With r2SCAN meta-GGA, we obtain for amorphous Ta$_{26.9}$Nb$_{1.7}$O$_{71.4}$ (remark: a learned potential made the glass) a static dielectric constant of 19.642. Calculations on amorphous SiC$_{0.818}$ (density 2.680 g/cm³) with r2SCAN meta-GGA (remark: a learned potential made the glass) yield a static dielectric constant of 14.551. With r2SCAN meta-GGA, we obtain for amorphous SiCN:H (31 at.% Si, 28 at.% C, 15 at.% N and 26 at.% H, density 2.413 g/cm³) (remark: a learned potential made the glass) a static dielectric constant of 8.287. With r2SCAN meta-GGA, we obtain for amorphous Ti$_{18.1}$Ta$_{13.1}$O$_{68.8}$ (remark: a learned potential made the glass) a static dielectric constant of 24.231. Calculations on amorphous Ga$_{29.8}$Zn$_{12.8}$O$_{57.4}$ with r2SCAN meta-GGA (remark: a learned potential made the glass) yield a static dielectric constant of 11.820. Calculations on amorphous Ta$_{19.3}$Hf$_{10.8}$O$_{69.9}$ with r2SCAN meta-GGA (remark: a learned potential made the glass) yield a static dielectric constant of 16.295. Calculations on amorphous GeSbSe (atomic ratio Ge:Sb:Se = 21:39:40) with r2SCAN meta-GGA (remark: a learned potential made the glass) yield a static dielectric constant of 25.853. Calculations on amorphous Sb35Se38Te27 with r²SCAN+rVV10 (remark: a learned potential made the glass) yield a static dielectric constant of 42.0.